DFT-PBE gives calcium hexafluorosilicate [R-3] a conventional cell volume (hexagonal axes, Z = 3) of 369.8 Å³. r²SCAN+rVV10 gives TlF5 [Cm] a unit cell volume of 163.9 Å³ and a number of formula units Z of 2. DFT-r2SCAN predicts that CoVHf [Amm2] has a cell volume V (24 atoms) of 351.4 Å³. r²SCAN+rVV10 predicts that C5H4Br2S4 [P21/c] has a conventional cell volume (60 atoms) of 984.6 Å³. revPBE gives LiTaO3 [C2/c] a cell volume V (40 atoms) of 514.3 Å³. MACE-MPA-0 (machine-learned potential) predicts that CdTiSi2O7 [C2] has a cell volume V (Z = 2) of 260.0 Å³. DFT-r2SCAN gives In4AuNiSr2 [Amm2] a conventional cell volume of 397.3 Å³ and a number of formula units Z of 2. r²SCAN+rVV10 gives TlGe3SbTe5 [Cm] a volume of the conventional unit cell (20 atoms) of 593.6 Å³ and a volume per atom of 29.68 Å³. r²SCAN+rVV10 predicts that Bi2Ni [C2/m] has a cell volume (12 atoms) of 282.1 Å³. DFT (LDA) gives Zn8Mg [I4/mmm] a cell volume of 257.6 Å³ and a number of formula units Z of 2. DFT-r2SCAN predicts that kappa-gallium oxide [Pna21] has a volume of the conventional unit cell of 406.0 Å³, a number of formula units Z of 8 and a volume per atom of 10.15 Å³. PET-OMAD-S (machine-learned potential) predicts that GeSnO3 [Pm-3m] has a unit cell volume (5 atoms) of 64.43 Å³ and a volume per atom of 12.89 Å³. r²SCAN+rVV10 predicts that NaSiSe2 [P2/m] has a conventional cell volume (Z = 2) of 201.3 Å³. PET-MAD-S 1.6 (machine-learned potential) gives In2CdLi [F-43m] a unit cell volume (16 atoms) of 357.6 Å³. DFT-r2SCAN predicts that La5Ge3P [P63/mcm] has a conventional cell volume (18 atoms) of 527.0 Å³. DFT (LDA) gives antifluorite sodium selenide a volume of the conventional unit cell of 293.7 Å³, a number of atoms in the cell of 12 and a volume per atom of 24.47 Å³.